{"compound": "R-3m MoB2(10-11)/Fm-3m Co(110) interface", "method": "r2SCAN+rVV10", "work of separation per unit area [J/m²]": 4.84, "closest atomic contact across the interface [angstrom]": 1.97, "contact potential difference Φ(MoB2) − Φ(Co) [eV]": 0.52}
{"compound": "In8S2Se5Te", "space_group": "#156", "system": "chlorine dopant on a sulfur site (site 1 of 2), 1 in every 6 substituted", "method": "r2SCAN+rVV10", "remark": "doubtful: it includes the strain energy of another functional's geometry", "substitution energy [eV]": 0.79}
{"compound": "C16H13AuCl4N2", "space_group": "#7", "method": "r2SCAN+rVV10", "V/N [Å³/atom]": 11.9}
{"compound": "Ba2PdZn", "space_group": "#160", "system": "(0001) slab", "method": "r2SCAN+rVV10", "E_surf [J/m²]": 0.30}
{"compound": "HfN2Sr", "space_group": "#129", "method": "r2SCAN", "static relative permittivity": 23.2}
{"compound": "Y3ZrN4", "space_group": "Cmmm", "method": "r2SCAN", "relative increase in electrical resistivity with temperature at 300 K [% per K]": 0.47, "electrical resistivity at 77 K [μΩ-cm]": 0.97, "8 nm wire resistivity at 300 K along the best of three axes [μΩ-cm]": 34, "current-weighted carrier mean free path ℓ (300 K) [nm]": 12, "Drude relaxation time at 300 K [fs]": 13, "κ_e (Wiedemann–Franz, 300 K) [W/m-K]": 44}
{"compound": "GaLaOS2", "space_group": "#57", "system": "hole carriers", "method": "HSE06+SOC", "Seebeck coefficient α for a doping density of 1e+18/cm³ at 900 K [uV/K]": 718, "Seebeck coefficient α for a doping density of 1e+19/cm³ at 900 K [uV/K]": 519, "Seebeck coefficient α for a doping density of 1e+20/cm³ at 900 K [uV/K]": 321, "Seebeck coefficient α for a doping density of 1e+21/cm³ at 900 K [uV/K]": 129}
{"compound": "vanadium ditelluride", "space_group": "#160", "system": "lattice fixed to that of TaTe2", "method": "HSE06", "total magnetic moment per atom [μ_B/atom]": 0.34}
{"compound": "AgGaP2S6", "space_group": "#61", "method": "r2SCAN+rVV10", "occupation n_4d per Ag atom": 9.8, "occupied Ag 4d band center relative to the valence band maximum [eV]": -2.72, "occupation n_4s per Ga atom": 1.0, "occupied Ga 4s band center relative to the valence band maximum [eV]": -8.01, "occupation n_4p per Ga atom": 1.7, "occupation n_3p per P atom": 2.9}
{"compound": "Al3La2Rh2", "space_group": "#12", "method": "r2SCAN", "interband part of Im ε(ω) at a photon energy of 3 eV": 13, "interband part of Im ε(ω) at a photon energy of 5 eV": 6.9}
{"compound": "F12IRb6", "space_group": "#148", "method": "r2SCAN", "μ_0M_s [T]": 0.025}
{"compound": "AgPSr2", "space_group": "#166", "method": "r2SCAN", "cell length a [angstrom]": 4.512, "lattice parameter c [angstrom]": 22.50, "density [g/cm^3]": 3.946, "mean nearest-neighbor separation [angstrom]": 3.122}
{"compound": "SrCo3(CO3)4", "space_group": "R3", "method": "r2SCAN+U and HSE06", "frequency of the strongest IR mode [1/cm]": 1392, "maximum IR mode intensity [km/mol]": 8661, "ΣI_IR [km/mol]": 16236, "maximum polar LO phonon wavenumber [1/cm]": 1609}
{"compound": "β-MoB2", "space_group": "R-3m", "system": "at 5 GPa", "method": "r2SCAN", "lowest optical-branch frequency at the BZ center (negative for an imaginary mode) [1/cm]": 196.8}
{"compound": "Ba2NZn", "space_group": "#62", "method": "r2SCAN+rVV10", "V/N [Å³/atom]": 28.9}
{"compound": "AlScZn", "space_group": "#194", "method": "r2SCAN", "spectral position of the reflectivity minimum [nm]": 420, "dip reflectance [%]": 38}
{"compound": "BaMg2", "space_group": "#15", "method": "r2SCAN", "remark": "doubtful: it includes the strain energy of another functional's geometry", "heat of formation [eV atom⁻¹]": -0.03, "experimental value": "BaMg2 (β): formation enthalpy = -6.3 kJ/mol"}
{"compound": "MoV", "space_group": "#74", "method": "r2SCAN", "electronic DOS at the Fermi energy [per eV per atom]": 0.67}
{"compound": "KNiIrF6", "space_group": "Imma", "method": "HSE06", "calculated band gap [eV]": 3.99}
{"compound": "Y4RhAu3", "space_group": "P4/mmm", "method": "r2SCAN", "remark": "metallic, and in good metals electrons carry most of the heat", "bulk-to-shear modulus ratio": 2.98, "v_l [km s⁻¹]": 3.84, "S-wave velocity V_S [km s⁻¹]": 1.85, "mean sound velocity v_m [km s⁻¹]": 2.08, "Debye temperature [K]": 220, "theoretical minimum κ_L [W/m-K]": 0.53}
{"compound": "Ge5Ni3Pr2", "space_group": "#72", "method": "r2SCAN", "PDOS(E_F) of praseodymium 5d orbitals per eV per atom of Pr": 0.29, "PDOS(E_F) of nickel 3d orbitals per eV per atom of Ni": 0.39, "PDOS(E_F) of germanium 4s orbitals per eV per atom of Ge": 0.043, "PDOS(E_F) of germanium 4p orbitals per eV per atom of Ge": 0.18}
{"compound": "S5VZn4", "space_group": "#1", "method": "r2SCAN", "maximum on-site magnetic moment [μ_B]": 2.29, "μ_0M_s [T]": 0.00, "energy of the lowest non-ferromagnetic order relative to the ferromagnetic state [meV per magnetic atom]": -4}
{"compound": "Ag2BaF8Ge", "space_group": "#10", "method": "r2SCAN", "maximum polar LO phonon wavenumber [1/cm]": 635}
{"compound": "P3PuTh2", "space_group": "#71", "method": "r2SCAN", "average Bader charge of Th [e]": 1.95, "average Bader charge of Pu [e]": 1.49, "average Bader charge of P [e]": -1.79}
{"compound": "Cd4HgTe5", "space_group": "#160", "method": "PBEsol", "heat of formation [eV atom⁻¹]": -0.33}
{"compound": "AgAuIn2O4", "space_group": "#187", "system": "hole carriers", "method": "HSE06+SOC", "Seebeck coefficient α for a doping density of 1e+18/cm³ at 300 K [uV/K]": 677, "Seebeck coefficient α for a doping density of 1e+19/cm³ at 300 K [uV/K]": 478, "Seebeck coefficient α for a doping density of 1e+20/cm³ at 300 K [uV/K]": 282, "Seebeck coefficient α for a doping density of 1e+21/cm³ at 300 K [uV/K]": 103}
{"compound": "CoNiScSn", "space_group": "#216", "method": "r2SCAN", "density [g/cm^3]": 7.68, "energy relative to competing phases [meV per atom]": 20, "cohesive energy [eV atom⁻¹]": 4.61, "D(E_F) [per eV per atom]": 0.22}
{"compound": "InNaP2Rb2", "space_group": "#72", "method": "r2SCAN+rVV10", "heat of formation [eV atom⁻¹]": -0.58}
{"compound": "PdSiS4", "space_group": "C2/m", "method": "HSE06+D3(BJ)", "calculated direct gap E_g,dir [eV]": 1.529}
{"compound": "AlIn4Zr5", "space_group": "#123", "method": "r2SCAN", "ρλ product along the least favorable axis [×10⁻¹⁶ Ω m²]": 51.4}
{"compound": "AuBaF6", "space_group": "#2", "method": "r2SCAN", "average spin moment per Au atom including induced moments [μ_B]": 1}
{"compound": "LaInSc2Te2", "space_group": "P4mm", "method": "PBEsol", "D(E) averaged from about 0.4 eV below to about 0.4 eV above E_F [states/eV per atom]": 0.951, "highest zone-center phonon frequency of the computed cell [1/cm]": 261.6}